DFT results

Q: What does HSE give for Al on Hf's site next to Ta on Hf's site in monoclinic HfO2 (P21/c) (remark: the host may rearrange around Al_Hf–Ta_Hf(+2); shallow levels aren't counted)?
A: The highest stable charge is 2 e.

Q: What does HSE give for a manganese-for-gallium substitution (Mn_{Ga}) in GaN (gallium nitride) (remark: shallow levels aren't counted)?
A: The highest stable charge is 2 e and the lowest stable charge is -1 e.